Calculated properties

- vertical MoTeSe/WSe2 heterostructure of monolayers: r2SCAN+rVV10 binding energy 17.47 meV/Å², spacing 3.524 Å, interface dipole 0.06 eV
- vertical WSeS/ZrSSe heterostructure of monolayers: r2SCAN+rVV10 binding energy 15.60 meV/Å², spacing 3.36 Å, interface dipole -0.053 eV